r²SCAN + spin-orbit coupling predicts that monoclinic Sn2Te5 (C2/m) (remark: The undoped crystal's own electrons and holes change the coefficient by 10 μV/K or more up to 10¹⁸ per cm³ at 300 K, up to 10¹⁹ at 600 K and up to 10¹⁹ at 900 K, and the second set's often at heavier doping and lower temperature too. Those values hang on the gap, and on giving electrons and holes the same relaxation time. r2SCAN usually makes a gap too narrow. HSE06 gives these bands a gap of 0.32 eV) has a undoped Seebeck coefficient (best conducting, 300 K) of 147 μV/K, a undoped Seebeck coefficient (best conducting, 600 K) of 114 μV/K, a undoped Seebeck coefficient (best conducting, 900 K) of 91 μV/K, a undoped Seebeck coefficient (second, 300 K) of -159 μV/K, a undoped Seebeck coefficient (second, 600 K) of -102 μV/K and a undoped Seebeck coefficient (second, 900 K) of -40 μV/K.

HSE06 + spin-orbit coupling gives tetragonal SrBiS2F (P4/nmm) a undoped Seebeck coefficient (600 K) of -152 μV/K and a undoped Seebeck coefficient (900 K) of -122 μV/K.

HSE06 + spin-orbit coupling gives triclinic SrWN3 (P1) a undoped Seebeck coefficient (best conducting, 900 K) of -710 μV/K, a undoped Seebeck coefficient (second, 900 K) of 83 μV/K and a undoped Seebeck coefficient (third, 900 K) of 758 μV/K.

r²SCAN + spin-orbit coupling gives luzonite (Cu3AsS4) (remark: The undoped crystal's own electrons and holes change the coefficient by 10 μV/K or more up to 10²⁰ per cm³ at 300 K, up to 10²⁰ at 600 K and up to 10²¹ at 900 K, and the second set's often at heavier doping and lower temperature too. Those values hang on the overlap, and on giving electrons and holes the same relaxation time. r2SCAN can close a real gap. HSE06 gives these bands a gap of 0.72 eV) a undoped Seebeck coefficient (a, 300 K) of 1 μV/K, a undoped Seebeck coefficient (a, 600 K) of 12 μV/K, a undoped Seebeck coefficient (a, 900 K) of 17 μV/K, a undoped Seebeck coefficient (c, 300 K) of 59 μV/K, a undoped Seebeck coefficient (c, 600 K) of 96 μV/K and a undoped Seebeck coefficient (c, 900 K) of 126 μV/K.

r²SCAN + spin-orbit coupling gives monoclinic ordered SiTe0.5Se1.5 (Cm) a undoped Seebeck coefficient (900 K) of -438 μV/K.

r²SCAN + spin-orbit coupling gives tetragonal NdSF (P4/nmm) a undoped Seebeck coefficient (900 K) of -453 μV/K.

HSE06 + spin-orbit coupling predicts that monoclinic In2Te2Se (Cc) has a undoped Seebeck coefficient (best conducting, 900 K) of -360 μV/K, a undoped Seebeck coefficient (second, 900 K) of -664 μV/K and a undoped Seebeck coefficient (third, 900 K) of -489 μV/K.

r²SCAN + spin-orbit coupling gives tetragonal BaAl2Si2 (I4/mmm) (remark: The undoped crystal's own electrons and holes change the coefficient by 10 μV/K or more up to 10²¹ per cm³ at 300 K, up to 10²¹ at 600 K and up to 10²¹ at 900 K, and the second set's often at heavier doping and lower temperature too. Those values hang on the overlap, and on giving electrons and holes the same relaxation time. r2SCAN can close a real gap. HSE06 gives these bands no gap) a undoped Seebeck coefficient (300 K) of 2 μV/K, a undoped Seebeck coefficient (600 K) of 2 μV/K and a undoped Seebeck coefficient (900 K) of 3 μV/K.

r²SCAN + spin-orbit coupling predicts that monoclinic ordered AgInTe0.5Se1.5 (C2) (remark: The undoped crystal's own electrons and holes change the coefficient by 10 μV/K or more up to 10¹⁸ per cm³ at 600 K and up to 10¹⁹ at 900 K, and the second set's often at heavier doping and lower temperature too. Those values, of which some even have their sign reversed, hang on the gap, and on giving electrons and holes the same relaxation time. r2SCAN usually makes a gap too narrow. HSE06 gives these bands a gap of 0.85 eV) has a undoped Seebeck coefficient (third, 300 K) of -531 μV/K, a undoped Seebeck coefficient (third, 600 K) of -269 μV/K and a undoped Seebeck coefficient (third, 900 K) of -186 μV/K.

r²SCAN + spin-orbit coupling predicts that rhombohedral CaBi2PdO6 (R3) (remark: The undoped crystal's own electrons and holes change the coefficient by 10 μV/K or more up to 10¹⁸ per cm³ at 900 K, and the second set's often at heavier doping and lower temperature too. Those values hang on the gap, and on giving electrons and holes the same relaxation time. r2SCAN usually makes a gap too narrow. HSE06 gives these bands a gap of 2.23 eV) has a undoped Seebeck coefficient (600 K) of -563 μV/K and a undoped Seebeck coefficient (900 K) of -453 μV/K.

r²SCAN + spin-orbit coupling predicts that Zn2SiTe4 (I-42m) has a undoped Seebeck coefficient (a, 900 K) of -39 μV/K and a undoped Seebeck coefficient (c, 900 K) of 63 μV/K.

r²SCAN + spin-orbit coupling predicts that monoclinic Cu2ZrTe3 (C2/m) (remark: The undoped crystal's own electrons and holes change the coefficient by 10 μV/K or more up to 10¹⁹ per cm³ at 300 K, up to 10²⁰ at 600 K and up to 10²⁰ at 900 K, and the second set's often at heavier doping and lower temperature too. Those values, of which some even have their sign reversed, hang on the overlap, and on giving electrons and holes the same relaxation time. r2SCAN can close a real gap. HSE06 gives these bands a gap of 0.19 eV) has a undoped Seebeck coefficient (third, 300 K) of 6 μV/K, a undoped Seebeck coefficient (third, 600 K) of 41 μV/K and a undoped Seebeck coefficient (third, 900 K) of 52 μV/K.

r²SCAN + spin-orbit coupling gives orthorhombic Cs2SnAs2 (Ibam) (remark: The undoped crystal's own electrons and holes change the coefficient by 10 μV/K or more up to 10¹⁸ per cm³ at 900 K, and the second set's often at heavier doping and lower temperature too. Those values hang on the gap, and on giving electrons and holes the same relaxation time. r2SCAN usually makes a gap too narrow. HSE06 gives these bands a gap of 1.68 eV) a undoped Seebeck coefficient (a, 900 K) of 164 μV/K, a undoped Seebeck coefficient (b, 900 K) of 381 μV/K and a undoped Seebeck coefficient (c, 900 K) of -477 μV/K.

r²SCAN + spin-orbit coupling predicts that Ba2In2O5 (Ima2) has a undoped Seebeck coefficient (a, 900 K) of -894 μV/K, a undoped Seebeck coefficient (b, 900 K) of -295 μV/K and a undoped Seebeck coefficient (c, 900 K) of -87 μV/K.

r²SCAN + spin-orbit coupling predicts that PdSnSe3 (C2/m) (remark: The undoped crystal's own electrons and holes change the coefficient by 10 μV/K or more up to 10¹⁹ per cm³ at 900 K, and the second set's often at heavier doping and lower temperature too. Those values hang on the gap, and on giving electrons and holes the same relaxation time. r2SCAN usually makes a gap too narrow) has a undoped Seebeck coefficient (best conducting, 600 K) of -380 μV/K, a undoped Seebeck coefficient (best conducting, 900 K) of -290 μV/K, a undoped Seebeck coefficient (second, 600 K) of -576 μV/K, a undoped Seebeck coefficient (second, 900 K) of -409 μV/K, a undoped Seebeck coefficient (third, 600 K) of 122 μV/K and a undoped Seebeck coefficient (third, 900 K) of 107 μV/K.

r²SCAN + spin-orbit coupling predicts that Mg2Si (Pnma) (remark: The undoped crystal's own electrons and holes change the coefficient by 10 μV/K or more up to 10²¹ per cm³ at 300 K, up to 10²¹ at 600 K and up to 10²¹ at 900 K, and the second set's often at heavier doping and lower temperature too. Those values hang on the overlap, and on giving electrons and holes the same relaxation time. r2SCAN can close a real gap) has a undoped Seebeck coefficient (300 K) of 7 μV/K, a undoped Seebeck coefficient (600 K) of 10 μV/K and a undoped Seebeck coefficient (900 K) of 10 μV/K.

r²SCAN + spin-orbit coupling predicts that tetragonal Zr3Pd4Bi2Sb2 (I-42m) (remark: The undoped crystal's own electrons and holes change the coefficient by 10 μV/K or more up to 10¹⁸ per cm³ at 600 K and up to 10¹⁹ at 900 K, and the second set's often at heavier doping and lower temperature too. Those values, of which some even have their sign reversed, hang on the gap, and on giving electrons and holes the same relaxation time. HSE06 gives these bands a gap of 0.58 eV) has a undoped Seebeck coefficient (a, 300 K) of -117 μV/K, a undoped Seebeck coefficient (a, 600 K) of 21 μV/K, a undoped Seebeck coefficient (a, 900 K) of 23 μV/K, a undoped Seebeck coefficient (c, 300 K) of -812 μV/K, a undoped Seebeck coefficient (c, 600 K) of -499 μV/K and a undoped Seebeck coefficient (c, 900 K) of -340 μV/K.

r²SCAN + spin-orbit coupling gives Ti2TeSe6 (C2/m) (remark: The undoped crystal's own electrons and holes change the coefficient by 10 μV/K or more up to 10¹⁹ per cm³ at 300 K, up to 10²⁰ at 600 K and up to 10²⁰ at 900 K, and the second set's often at heavier doping and lower temperature too. Those values hang on the gap, and on giving electrons and holes the same relaxation time. r2SCAN usually makes a gap too narrow. HSE06 gives these bands a gap of 0.38 eV) a undoped Seebeck coefficient (best conducting, 300 K) of -67 μV/K, a undoped Seebeck coefficient (best conducting, 600 K) of -50 μV/K, a undoped Seebeck coefficient (best conducting, 900 K) of -18 μV/K, a undoped Seebeck coefficient (second, 300 K) of 119 μV/K, a undoped Seebeck coefficient (second, 600 K) of 78 μV/K and a undoped Seebeck coefficient (second, 900 K) of 44 μV/K.

HSE06 + spin-orbit coupling predicts that tetragonal Al2CS (P-4m2) has a undoped Seebeck coefficient (600 K) of -537 μV/K and a undoped Seebeck coefficient (900 K) of -344 μV/K.

HSE06 + spin-orbit coupling gives Ag2CdSiTe2Se2 (C2) a undoped Seebeck coefficient (best conducting, 600 K) of -670 μV/K, a undoped Seebeck coefficient (best conducting, 900 K) of -431 μV/K, a undoped Seebeck coefficient (second, 600 K) of -668 μV/K, a undoped Seebeck coefficient (second, 900 K) of -456 μV/K, a undoped Seebeck coefficient (third, 600 K) of -773 μV/K and a undoped Seebeck coefficient (third, 900 K) of -504 μV/K.

r²SCAN + spin-orbit coupling gives 2H-lead diiodide (P-3m1) a undoped Seebeck coefficient (a, 900 K) of -543 μV/K and a undoped Seebeck coefficient (c, 900 K) of 854 μV/K.

r²SCAN + spin-orbit coupling predicts that ScWN3 (R3c) has a undoped Seebeck coefficient (900 K) of -535 μV/K.

HSE06 + spin-orbit coupling gives tetragonal LuB2C2 (P4/mbm) a undoped Seebeck coefficient (a, 300 K) of -1 μV/K, a undoped Seebeck coefficient (a, 600 K) of -2 μV/K, a undoped Seebeck coefficient (a, 900 K) of -3 μV/K, a undoped Seebeck coefficient (c, 300 K) of -12 μV/K, a undoped Seebeck coefficient (c, 600 K) of -20 μV/K and a undoped Seebeck coefficient (c, 900 K) of -25 μV/K.

r²SCAN + spin-orbit coupling predicts that triclinic Ba2Te3 (P-1) (remark: The undoped crystal's own electrons and holes change the coefficient by 10 μV/K or more up to 10¹⁸ per cm³ at 900 K, and the second set's often at heavier doping and lower temperature too. Those values hang on the gap, and on giving electrons and holes the same relaxation time. r2SCAN usually makes a gap too narrow. HSE06 gives these bands a gap of 1.41 eV) has a undoped Seebeck coefficient (best conducting, 600 K) of -819 μV/K, a undoped Seebeck coefficient (best conducting, 900 K) of -592 μV/K, a undoped Seebeck coefficient (second, 600 K) of 692 μV/K, a undoped Seebeck coefficient (second, 900 K) of 460 μV/K, a undoped Seebeck coefficient (third, 600 K) of 260 μV/K and a undoped Seebeck coefficient (third, 900 K) of 239 μV/K.